r²SCAN predicts that tetragonal BaAu3As [I4mm] has a Ba 5p orbital occupancy per atom of 6.0, a centroid of the occupied Ba 5p PDOS (EF = 0) of -13.78 eV, an Au 5d orbital occupancy per atom of 9.7, a centroid of the occupied Au 5d PDOS (EF = 0) of -4.51 eV, an As 4s orbital occupancy per atom of 1.8 and a centroid of the occupied As 4s PDOS (EF = 0) of -11.30 eV. r²SCAN gives SrAg11Zn [C2/m] an Ag 4d orbital occupancy per atom of 9.9, a centroid of the occupied Ag 4d PDOS (EF = 0) of -4.84 eV, a Zn 3d orbital occupancy per atom of 10 and a centroid of the occupied Zn 3d PDOS (EF = 0) of -7.64 eV. r²SCAN gives tetragonal Ti2MnFe [P4/mmm] a Ti 3d orbital occupancy per atom of 2.9, a centroid of the occupied Ti 3d PDOS (EF = 0) of -1.85 eV, a Mn 3d orbital occupancy per atom of 5.8, a centroid of the occupied Mn 3d PDOS (EF = 0) of -2.10 eV, a Fe 3d orbital occupancy per atom of 6.9 and a centroid of the occupied Fe 3d PDOS (EF = 0) of -1.95 eV. r2SCAN+U+rVV10 predicts that orthorhombic C3H8CoN2O6 [P212121] has a C 2p orbital occupancy per atom of 1.9, a centre of gravity of the occupied C 2p states with respect to the top of the valence band of -6.61 eV, an O 2p orbital occupancy per atom of 4.8 and a centre of gravity of the occupied O 2p states with respect to the top of the valence band of -3.85 eV.